Compound  Symmetry  Case  Theory  Result
CuRuCaSi2  I-4m2  biaxial ε_∥ = -1.5%, (001) plane  PET-OMat-S (machine-learned potential)  atomic volume 16.3 Å3/atom
YSc5N6  C2/m  -  r2SCAN with HSE06 band edges  p-type doping limit above the VBM -0.11 eV; n-type doping limit below the CBM -2.26 eV
IrY3O7  Cmcm  -  r2SCAN  atomic volume 12.9 Å3/atom
Sr2Pt4P3  I-4m2  -  r2SCAN  wavelength of the reflectance dip 480 nm; reflectance at the dip 35 %
loellingite FeAs2  -  -  r2SCAN  root-mean-square displacement of Fe along one axis at 298 K 0.053 angstrom; root-mean-square displacement of As along one axis at 298 K 0.059 angstrom
Cd2PCl  I-42d  -  HSE06  theoretical band gap 1.96 eV
Rh6RuCr  P4/mmm  -  r2SCAN  Rh–Rh nearest-neighbor distance 2.66 angstrom; minimum Ru–Rh interatomic distance 2.67 angstrom; minimum Cr–Rh interatomic distance 2.68 angstrom
In2ZnTe4  I-42m  -  r2SCAN and r2SCAN+rVV10  clamped-ion dielectric permittivity ε(∞) 8.76; ionic contribution to the dielectric constant 3.01; n 2.96; birefringence 0.010; sub-gap reflectivity R 0.245; optical polarizability 40.5 Å³ per formula unit